Calculated properties

According to r²SCAN+D3(BJ), C5H4N2O3Te2 (P-1) has a cell volume of 438.8 Å³ and a number of formula units Z of 2. According to DFT (r2SCAN), Cd6La3Ca3NaAs6Se5 (No. 156) has a unit-cell volume of 648.7 Å³ and a number of formula units Z of 1. At the DFT (r2SCAN) level, SnBa (No. 221) shows a conventional cell volume (Z = 1) of 76.32 Å³ and a volume per atom of 38.16 Å³. At the PET-OMat-S (machine-learned potential) level, NbC (Cmcm) shows a unit-cell volume (8 atoms) of 100.4 Å³. At the MACE-MPA-0 (machine-learned potential) level, Ti2Ga (P63/mmc) shows a volume of the conventional unit cell (6 atoms) of 97.51 Å³. At the DFT (PBEsol) level, Lu2Si2S7 (No. 12) shows a unit cell volume of 506.9 Å³ and a number of formula units Z of 2. At the SevenNet-l3i5+D3(BJ) (machine-learned potential) level, NbScPb2O6 (No. 38) shows a cell volume of 280.9 Å³ and a number of atoms in the cell of 20. At the DFT (r2SCAN) level, NbTi4Ge3 (No. 140) shows a unit cell volume (32 atoms) of 516.0 Å³ and a volume per atom of 16.12 Å³. According to DFT (PBEsol), NbTlO4 (No. 30) has a unit-cell volume (12 atoms) of 153.5 Å³. At the DFT (PBE) level, AlAu2La (No. 63) shows a volume of the conventional unit cell (Z = 4) of 349.0 Å³. At the DFT (r2SCAN) level, CoNi2Be3 (P-3m1) shows a cell volume V of 51.36 Å³ and a number of formula units Z of 1. At the SevenNet-0 (machine-learned potential) level, TaPb2AlO6 (No. 225) shows a volume of the conventional unit cell (Z = 4) of 496.6 Å³. According to PET-OMAD-S+D3(BJ) (machine-learned potential), CdBaOTe (No. 186) has a unit cell volume of 210.5 Å³, a number of atoms in the cell of 8 and a volume per atom of 26.31 Å³. According to rigid-ion Morse (force field), Ca3GeO5 (No. 215) has a unit cell volume (Z = 1) of 133.5 Å³. According to DFT (PBE), Ca3Ba (No. 225) has a unit cell volume of 713.0 Å³ and a number of formula units Z of 4. At the PBE+D3(BJ) level, Bi3Se4 (No. 166) shows a cell volume V (hexagonal axes, Z = 3) of 594.5 Å³. According to EAM (force field), hcp Au (P63/mmc) has a unit-cell volume (2 atoms) of 33.66 Å³. At the DFT (PBEsol) level, Ni2CoFe4 (No. 42) shows a unit cell volume (Z = 4) of 304.2 Å³. According to optB88-vdW, AgLiTeBr6 (No. 146) has a volume of the unit cell (hexagonal axes, Z = 3) of 775.6 Å³. According to PET-MAD-S 1.6 (machine-learned potential), CuSn4 (Ccce) (remark: doubtful: it relaxed to a cell whose proportions differ from the given one's by over 8%) has a conventional cell volume (20 atoms) of 498.6 Å³ and a volume per atom of 24.93 Å³. At the MACE-MPA-0 (machine-learned potential) level, ZrCaO3 (No. 156) shows a unit cell volume of 64.83 Å³, a number of formula units Z of 1 and a volume per atom of 12.97 Å³. At the DFT (PBEsol) level, Sn2AuCu (No. 164) shows a unit cell volume (4 atoms) of 81.24 Å³. At the SOGGA level, TiTaWAl (F-43m) shows a unit cell volume (16 atoms) of 256.1 Å³. According to hybrid DFT (HSE06), SnPb2GeTe4 (No. 160) has a unit cell volume (hexagonal axes) of 777.6 Å³ and a number of atoms in the cell of 24.